DFT results

Formula  Space group  Functional  Result
Rh3BSb  #2  r2SCAN meta-GGA  interband ε2 (0.5 eV) 48; interband ε2 (0.75 eV) 50; interband ε2 (1 eV) 43; interband ε2 (1.25 eV) 31; interband ε2 (1.5 eV) 29; interband ε2 (2 eV) 21
Sc4Co3Ni  #123  r2SCAN meta-GGA  reflectance (450 nm) 46 %; reflectance (550 nm) 43 %; reflectance (633 nm) 44 %; reflectance (650 nm) 44 %
NbVO4  Cmm2  r²SCAN+U  energy above hull 34 meV/atom; density 5.17 g/cm³
Y16Mg3Ir4Al  #160  r2SCAN meta-GGA  quadrupole coupling size (Al) 0.830 MHz; highest NQR line (Al) 0.249 MHz